triclinic K4PbO5 [P-1], start: HSE06
functional: derived from G0W0@HSE06
band gap increase from HSE06 to G0W0: 1.60 eV